La2ScCrS6 in P21/c by r2SCAN meta-GGA → distance to the next valence band of its spin 0.06 eV
C8H8CuN2O6 in P21/c by r2SCAN+rVV10 → distance to the next valence band of its spin 0.00 eV, distance to the valence top of the other spin 0.12 eV